First-principles data

r2SCAN+rVV10 gives Mo(110) bonded to BaO(110) (rock salt type) (remark: this method failed a lab check: a work of adhesion's change between two substrates) a work of separation (WoS) of 1.63 J/m², a work of adhesion (limited to the metal's work of cohesion) of 1.63 J/m² and an equilibrium contact angle of 121 degrees.
DFT-r2SCAN gives monoclinic La₂SiO₅ [#14] an average vibrational frequency of the lanthanum atoms of 138 cm-1, an average vibrational frequency of the silicon atoms of 586 cm-1 and an average vibrational frequency of the oxygen atoms of 428 cm-1.
DFT-r2SCAN predicts that antiperovskite InNi₃N (species: N2) has a mean reaction energy for full N₂ release of 0.49 eV per molecule and a theoretical gravimetric N₂ release capacity of 4.6 %.
DFT-r2SCAN predicts that Er3CrS6 [Pnnm] (remark: without LO-TO splitting) has a top zone-centre optical mode of 404 cm-1.